Q: What does r2SCAN+rVV10 shifted to the HSE06 gap give for Na3HgAs [P21/m, #11]?
A: The long-wavelength limit of the optical refractive index n∞ is 3.69, the high-frequency dielectric constant is 13.6, the RI at 589 nm is 3.76, the Δn (long-wavelength limit) is 0.465, the double refraction for 589 nm light is 0.187 and the lowest photon energy with direct absorption coefficient α_dir ≥ 1 μm⁻¹ is 0.59 eV.

Q: What does r2SCAN give for Ca8Pd2Ag [Cm, #8] (remark: elastically unstable)?
A: The stiffness matrix element C46 is 3.9 GPa.

Q: What does r2SCAN give for FePtCu [P21/m, #11] (remark: metallic, and in good metals electrons carry most of the heat)?
A: The K/G is 3.32, the longitudinal wave velocity is 4.46 km s⁻¹, the transverse speed of sound is 2.07 km s⁻¹, the mean sound velocity vm is 2.33 km s⁻¹, the characteristic Debye temperature Θ is 293 K and the minimum lattice thermal conductivity κ_min is 0.86 W/(m·K).

Task: estimate the HSE06 result for SnZrCl6 [R-3, #148] (keeping the SnZrBr6 lattice) (remark: without LO-TO splitting).
Answer: highest Γ-point phonon frequency 323 cm-1

Task: estimate the r2SCAN result for AlGaTa2O8 [Cm, #8].
Answer: d_avg (Ta site to first-shell neighbours) 1.933 angstrom

Q: What does HSE06 give for interstitial H in Li3NbO4 [I-43m] (remark: further charges may be stable)?
A: The (+1/−1) defect level above the top of the valence band is 4.70 eV and the (+1/−1) defect level below the bottom of the conduction band is 0.95 eV.

Q: What does SevenNet-0 (machine-learned potential) give for Ge5Si2C [P3m1, #156] (-0.75% axial strain in the [11-20] direction)?
A: The lowest zone-center optical phonon frequency (negative if imaginary) is 48.23 cm-1.

Task: estimate the r2SCAN shifted to the HSE06 gap result for Pr2Zr2O5Se2 [I4/mmm, #139].
Answer: long-wavelength limit of the optical refractive index n∞ 2.29, high-frequency dielectric constant 5.24, RI at 589 nm 2.39, Δn (long-wavelength limit) 0.019, double refraction for 589 nm light 0.030 and reciprocal dispersive power 17

Q: What does r2SCAN with HSE06 band edges give for Zn vacancy in ZnAl2S4 [Fd-3m]?
A: The no. of unpaired electrons for defect charge +2 is 0.00, the no. of unpaired electrons for defect charge -1 is 1 and the no. of unpaired electrons for defect charge -2 is 0.00.

Task: estimate the r2SCAN+rVV10 result for Heusler Pd2HfAl [Fm-3m, #225].
Answer: cohesive energy 5.66 eV/atom

Q: What does r2SCAN give for Au2ZnIn [P4mm, #99]?
A: The average volume of gold atoms by Bader partitioning is 21.8 Å³, the average volume of zinc atoms by Bader partitioning is 13.4 Å³ and the average volume of indium atoms by Bader partitioning is 16.9 Å³.

Q: What does r2SCAN give for MoMnAl2 [P4mm] (remark: metallic, and in good metals electrons carry most of the heat)?
A: The K/G is 1.35, the longitudinal wave velocity is 7.16 km s⁻¹, the transverse speed of sound is 4.37 km s⁻¹, the mean sound velocity vm is 4.83 km s⁻¹, the characteristic Debye temperature Θ is 602 K and the minimum lattice thermal conductivity κ_min is 1.6 W/(m·K).

Task: estimate the PET-OMat-S (machine-learned potential) result for Ga2BP3 [P3m1, #156] (-1.2% axial strain in the [0001] direction).
Answer: cell volume per atom 18 Å³ per atom

Q: What does r2SCAN+rVV10 give for In6SnBi2 [Amm2, #38]?
A: The L* value is 90, the CIELAB a* (+ red, − green) is 0.00, the CIELAB yellow-blue coordinate b* is 0.00 and the chroma in the CIE L*a*b* colour space is 0.00.

Q: What does r2SCAN+rVV10 give for TiSnS4 [P2/m, #10]?
A: The stiffness matrix element C46 is 2.0 GPa.

Q: What does r2SCAN give for La2YSc [C2/m, #12]?
A: The average volume of lanthanum atoms by Bader partitioning is 34.9 Å³, the average volume of yttrium atoms by Bader partitioning is 28.8 Å³ and the average volume of scandium atoms by Bader partitioning is 30.7 Å³.

Task: estimate the HSE06+SOC result for conduction electrons in hexagonal Cs2NaGaF6.
Answer: Seebeck coefficient S at T = 900 K and doping concentration 1e+18 cm⁻³ -542 uV/K, Seebeck coefficient S at T = 900 K and doping concentration 1e+19 cm⁻³ -345 uV/K and Seebeck coefficient S at T = 900 K and doping concentration 1e+20 cm⁻³ -161 uV/K

Q: What does PET-OMat-S (machine-learned potential) give for AgRh3Ni3Pt2 [Cm, #8]?
A: The isotropic shear modulus μ (Hill approximation) is 72.15 GPa, the isotropic Young's modulus in the Voigt–Reuss–Hill (VRH) scheme is 191.7 GPa, the highest Γ-point phonon frequency of the simulation cell is 217.2 cm-1, the mixing enthalpy with respect to Fmm2 AgRh3Pt5 and Fmm2 AgRh3Ni5 is -16.12 meV/atom, the Poisson's ratio (Hill) is 0.328 and the polycrystalline longitudinal elastic wave velocity vl is 4.642 km s⁻¹.

Task: estimate the r2SCAN+rVV10 result for Cs2IrCl2F4 [I4/mmm, #139].
Answer: E_form -2.2 eV/atom

Task: estimate the r2SCAN+U+rVV10 result for CsRbFe2Cl8 [C2/m, #12].
Answer: largest sphere-integrated spin magnetic moment 3.90 μB

Q: What does r2SCAN+rVV10 give for a ZnS(110) [F-43m]/LaSF(001) [P4/nmm] junction?
A: The work of separation per unit area is 0.304 J m⁻², the shortest film–substrate distance is 2.47 angstrom and the interface dipole (ID) is 0.530 eV.

Q: What does r2SCAN give for HfZr2NbZn8 [R3m, #160] (remark: metallic, and in good metals electrons carry most of the heat)?
A: The K/G is 1.58, the longitudinal wave velocity is 5.21 km s⁻¹, the transverse speed of sound is 3.05 km s⁻¹, the mean sound velocity vm is 3.38 km s⁻¹, the characteristic Debye temperature Θ is 400 K and the minimum lattice thermal conductivity κ_min is 0.99 W/(m·K).

Task: estimate the r2SCAN+U result for MnSiO3 [C2/c].
Answer: bulk modulus B 93 GPa
When it is measured, the bulk modulus is 88 GPa (clinopyroxene HP-C2/c, high-pressure phase).

Q: What does r2SCAN give for Mg5Pt6Sb [Immm, #71]?
A: The unscreened plasma energy of the conduction electrons is 5.14 eV, the lowest bare plasma energy over all polarisations is 3.71 eV, the ħω of the lowest plasmon is 17.30 eV, the quasi-static Q_LSPR (−ε1/ε2) at 633 nm is 0.30, the total solar absorptance of an opaque surface is 35 % and the light transmittance τv of a 10 nm layer is 28 %.

Task: estimate the r2SCAN result for ZrNb2Ru3 [P4/mmm, #123].
Answer: μ_0M_s 0.10 T and degree of spin polarisation at the Fermi energy 53 %

Task: estimate the TASK result for Cs2CaI4 [I4/mmm, #139] ((001) biaxial strain, ε∥ = +1.6%, ε⊥ = 0).
Answer: calculated VBM–CBM gap 5.3 eV

Q: What does r2SCAN give for Co2SnGe [P21/c]?
A: The average volume of cobalt atoms by Bader partitioning is 12.6 Å³, the average volume of tin atoms by Bader partitioning is 18.5 Å³ and the average volume of germanium atoms by Bader partitioning is 14.5 Å³.

Task: estimate the r2SCAN result for Cu2HfS3 [P21/m, #11].
Answer: Fröhlich α (holes) 0.868, polaron binding energy for holes 26 meV, hole-polaron mass m_pol 0.73 m_e and average LO phonon energy 30 meV

Task: estimate the r2SCAN result for ScZr5P6 [C2/m] (remark: metallic, and in good metals electrons carry most of the heat).
Answer: K/G 1.66, longitudinal wave velocity 6.89 km s⁻¹, transverse speed of sound 3.98 km s⁻¹, mean sound velocity vm 4.42 km s⁻¹, characteristic Debye temperature Θ 498 K and minimum lattice thermal conductivity κ_min 1.2 W/(m·K)

Q: What does r2SCAN+rVV10 shifted to the HSE06 gap give for Ag3Br5 [P-1, #2]?
A: The calculated excess of the optical onset over the energy gap is 0.18 eV, the lowest photon energy with direct absorption coefficient α_dir ≥ 10 μm⁻¹ is 2.20 eV and the ideal solar cell efficiency η (thickness L = 0.5 μm, direct absorption) is 23.9 %.

Task: estimate the r2SCAN+D4 result for BaCdOSe [P63mc, #186] (+0.75% isotropic strain within the (0001) plane).
Answer: lowest zone-center optical phonon frequency (negative if imaginary) 43.43 cm-1, mean electronic dielectric constant ε∞ 4.965, zero-frequency electronic refractive index (directional average) 2.228 and birefringence (ne − no) -0.224

Q: What does r2SCAN+U give for LaCrSbO6 [Cc] (at 300 K)?
A: The phonon frequency below which 50% of the heat is carried is 59 cm-1 and the phonon frequency below which 90% of the heat is carried is 186 cm-1.